First-principles data

compound	symmetry	method	result
Hf<sub>4</sub>Os<sub>3</sub>Ir	I4/mmm	DFT-r2SCAN	cell volume V 274.1 Å³; number of formula units Z 2
LiNi6CoO8	Fm-3m	r²SCAN+U	cell volume V 572.2 Å³; number of atoms in the cell 64
ScNbO4	P21212	SevenNet-0 (machine-learned potential)	cell volume V (Z = 2) 145.1 Å³
CdZn<sub>4</sub>SeTe<sub>4</sub>	Cm	SevenNet-l3i5 (machine-learned potential)	cell volume V 592.6 Å³; number of formula units Z 2
LiCrN<sub>2</sub>	Pna2<sub>1</sub>	DFT-r2SCAN	cell volume V 175.2 Å³; number of formula units Z 4; volume per atom 10.95 Å³
AgCuHgSnSe4	I-4	r²SCANh	cell volume V 419.8 Å³; number of atoms in the cell 16
wurtzite AlSb	-	DFT-r2SCAN	cell volume V (Z = 2) 118.2 Å³
In(TeO<sub>3</sub>)F	Pnma	r²SCAN+rVV10	cell volume V 384.0 Å³; number of atoms in the cell 24
YInO<sub>3</sub>	R32	DFT-PBE	cell volume V (hexagonal axes, Z = 6) 422.5 Å³; volume per atom 14.08 Å³
ZrMoCS	P-6m2	MACE-MPA-0 (machine-learned potential)	cell volume V (Z = 2) 111.8 Å³; volume per atom 13.98 Å³
WMo<sub>2</sub>Te<sub>4</sub>Se<sub>2</sub>	P3m1	r²SCAN+rVV10	cell volume V (9 atoms) 221.6 Å³
calcium ferrite-type SrIn<sub>2</sub>O<sub>4</sub>	-	r²SCAN0	cell volume V 364.0 Å³; number of formula units Z 4
ferroelectric LiTaO<sub>3</sub>	R3c	DFT-PBEsol	cell volume V (hexagonal axes, 30 atoms) 315.1 Å³; volume per atom 10.50 Å³
ZnCdTe<sub>2</sub>	Pm	DFT-PBEsol	cell volume V (4 atoms) 123.8 Å³
Pb4Zn3SnSe4Te4	C2/m	MACE-MPA-0 (machine-learned potential)	cell volume V (32 atoms) 933.3 Å³
Ba<sub>2</sub>AsSbS<sub>6</sub>	Fm-3m	PET-OMat-S (machine-learned potential)	cell volume V 1001 Å³; number of formula units Z 4; volume per atom 25.03 Å³